## ordered Sr₀.₂₅Ca₀.₇₅Mg (P4/mmm, no. 123)
r²SCAN results
C33: 35.80 GPa
C44: 25.61 GPa
Poisson's ratio from the Hill-averaged bulk and shear moduli: 0.227
longitudinal sound velocity v_l (polycrystalline): 4.917 km s⁻¹
v_t (polycrystal): 2.922 km s⁻¹
Debye temperature Θ_D from the average sound velocity: 301.1 K

## Mo3Nb (Cmcm)
PET-OMAD-S (machine-learned potential) results
bulk modulus B_0: 232 GPa

## CeTaO4 (I41/a)
r2SCAN+U shifted to the HSE06 gap results
long-wavelength refractive index: 1.96
optical dielectric constant: 3.86
refractive index at a wavelength of 589 nm: 1.99
static electronic birefringence: 0.035
refractive-index anisotropy at 589 nm: 0.035
Abbe number (ν_d): 49

## Ca₂Sb₂S₅ (P2₁/c, no. 14), point defect Sn_Sb, 4e (0.12, 0.74, 0.57), under optimal growth conditions for forming this defect
r2SCAN+rVV10 with HSE06 band edges results
defect formation energy of the +1 charge state for E_F at the valence band edge: 0.54 eV
defect formation energy of the 0 charge state for E_F at the valence band edge: 0.73 eV
defect formation energy of the -1 charge state for E_F at the valence band edge: 1.41 eV